First-principles data

* CoAg2Cu in P4/mmm, on the lattice of CoPt2Cu: r2SCAN meta-GGA mean density of states in a window of roughly ±0.2 eV centred on EF 0.377 states/eV per atom, spin polarisation near the Fermi level -36.09 %, elastic tensor component C11 283.0 GPa, elastic tensor component C12 108.7 GPa, elastic tensor component C13 170.9 GPa, elastic tensor component C33 209.2 GPa